Computed values

crystal; symmetry; case; measured; theory; remark; result
BaLaZrN3; P21/m; -; -; DFT (r2SCAN); -; "hull distance 54 meV/atom; E_coh per atom 5.82 eV atom⁻¹; density 6.41 g cm⁻³"
orthorhombic rubidium potassium palladium selenide (RbKPdSe2); No. 44; -; -; r2SCAN+rVV10 shifted to the HSE06 gap; -; "calculated offset of the absorption onset above the band gap 0.72 eV; threshold energy for direct absorption of 10 per micrometer 2.75 eV; α_dir(589 nm) 0.00 per μm; photovoltaic efficiency limit of a 0.5 μm film from direct optical transitions 8.4 %"
tetragonal barium beryllium hydride (BaBeH4); No. 137; -; -; DFT (r2SCAN); -; "electric field gradient Vzz at Ba -3.24 ×10²¹ V/m²; Ba quadrupolar asymmetry parameter ηQ 0.00; magnitude of e²qQ/h at the Ba site 18.5 MHz; frequency of the uppermost Ba NQR line 9.24 MHz; electric field gradient Vzz at Be -0.025 ×10²¹ V/m²; Be quadrupolar asymmetry parameter ηQ 0.00"
hexagonal Pd2Ge(10-11) deposited on NaCl-type NaI(110); -; -; -; r2SCAN+rVV10; this method failed a lab check: work of separation; work of separation per unit area 0.74 J/m^2
orthorhombic ordered Cs0.5Li0.5I(100) slab; No. 71; 11.7 Å film; -; hybrid DFT (HSE06); -; surface electron affinity 1.6 eV
C14 ZrAl2; -; -; formation enthalpy = -40.8 kcal/mol (298 K); DFT (LDA); -; ΔEf -0.5 eV atom⁻¹
cubic barium lithium osmium oxide (Ba2LiOsO6); No. 225; -; -; r2SCAN+rVV10; -; electronic DOS in a window of about ±0.4 eV centered on the Fermi energy 0.554 states/eV per atom
monoclinic calcium silver tin selenide (CaAgSn2Se4); No. 10; -; -; r2SCAN+rVV10; -; "CIELAB lightness L* 64; CIE a* 2; b* value -5; C*ab 5"
hafnium tin platinum selenide (HfSnPtSe6); -; neutral antisite Hf on the Sn sublattice (HfSn) in a sheet, 36-atom cell; -; rev-vdW-DF2; -; electron affinity 5.0 eV
monoclinic magnesium tungsten nitride (Mg2WN3); No. 15; -; -; DFT (r2SCAN); -; "N(EF) including spin-orbit coupling 0.07 per eV per atom; E_coh with spin-orbit coupling 5.16 eV atom⁻¹"
triclinic Cu1 Ni2 O6 Te1; No. 1; at 600 K; -; r2SCAN+U; -; "frequency at 50% cumulative lattice thermal conductivity 68 1/cm; frequency at 90% cumulative lattice thermal conductivity 150 1/cm"
trigonal Cd2 Mg4 S3 Se3; No. 156; -; -; hybrid DFT (HSE06); -; calculated Eg (direct) 2.491 eV
rhombohedral Ni-Ir-Pt-Au compound NiIr3Pt3Au3(0001) slab; No. 166; -; -; DFT (r2SCAN); -; electron work function 5.3 eV
Rb3Pb2MnF9; P-3m1; -; -; r2SCAN+U; -; effective mass of electrons 0.98 m_0
trigonal Ba3 P2 S8(0001) slab; No. 164; Ba-terminated, with 3 S beneath, from the bulk band edges; -; r2SCAN+rVV10; -; surface electron affinity 2.0 eV
monoclinic indium gallium zinc oxide (InGaZnO4); No. 10; Zn–vacancy defect pair (ZnGa–VGa), an ordered alloy; -; DFT (r2SCAN); "Zn_Ga–v_Ga(-4) may not be converged; v_Ga can rearrange into a lower defect"; association energy (positive means attraction) for Zn_Ga^{1-} + V_Ga^{3-} → (Zn_Ga–V_Ga)^{4-} -1.20 eV